Simulation summary

r2SCAN predicts that Cs$_2$Rb$_3$IrO$_6$ (space group #12) has a DOS(E$_F$) of 0.54 per eV per atom.
r2SCAN gives Sc$_3$Mg$_2$Pd (space group #65) a DOS(E$_F$) of 0.68 per eV per atom.
r2SCAN predicts that Y$_6$C$_2$Te$_3$S (space group #12) has a DOS(E$_F$) of 0.34 per eV per atom.
r2SCAN gives Ti$_{11}$Ni$_4$Ga$_9$ (space group #65) a DOS(E$_F$) of 0.47 per eV per atom.
r2SCAN predicts that hexagonal PtPb has a DOS(E$_F$) of 0.48 per eV per atom.
r2SCAN predicts that SrFeAl$_{11}$ (space group #12) has a DOS(E$_F$) of 0.38 per eV per atom.
r2SCAN gives Ba$_3$Al$_4$ (space group #71) a DOS(E$_F$) of 0.74 per eV per atom.
r2SCAN predicts that LuFe$_2$Si$_2$ (space group #139) has a DOS(E$_F$) of 0.30 per eV per atom.
r2SCAN gives Mn$_2$Au$_8$Zn (space group #12) a DOS(E$_F$) of 0.26 per eV per atom.
r2SCAN predicts that CrPd$_6$Bi (space group #123) has a DOS(E$_F$) of 0.77 per eV per atom.
r2SCAN predicts that Ba$_2$RuO$_5$ (space group #123) has a DOS(E$_F$) of 0.12 per eV per atom.
r2SCAN predicts that BaPt2Zn2 (space group I4/mmm) has a DOS(E$_F$) of 0.34 per eV per atom.
r2SCAN predicts that CaRu$_2$Ga$_3$ (space group #63) has a DOS(E$_F$) of 0.46 per eV per atom.
r2SCAN predicts that MnCo$_3$As$_4$ (space group #10) has a DOS(E$_F$) of 0.40 per eV per atom.
r2SCAN gives La$_2$Cu$_3$In (space group #69) a DOS(E$_F$) of 0.91 per eV per atom.
r2SCAN gives Ti6Ni7Al16 (space group Fm-3m) a DOS(E$_F$) of 0.35 per eV per atom.
r2SCAN gives LaYAl2 (space group Imm2) a DOS(E$_F$) of 0.46 per eV per atom.
r2SCAN gives Sr$_2$Pd$_7$ (space group #166) a DOS(E$_F$) of 0.78 per eV per atom.
r2SCAN gives RhPdAuSn (space group #47) a DOS(E$_F$) of 0.30 per eV per atom.
r2SCAN predicts that HfTaN$_2$ (space group #57) has a DOS(E$_F$) of 0.28 per eV per atom.
r2SCAN predicts that Ta$_2$Ni$_2$Ga (space group #65) has a DOS(E$_F$) of 0.57 per eV per atom.
r2SCAN gives SrPtZn (space group #62) a DOS(E$_F$) of 0.30 per eV per atom.
r2SCAN predicts that NiCu$_{12}$Au$_3$ (space group #123) has a DOS(E$_F$) of 0.24 per eV per atom.
r2SCAN predicts that Hf$_3$VFe$_4$ (space group #123) has a DOS(E$_F$) of 0.58 per eV per atom.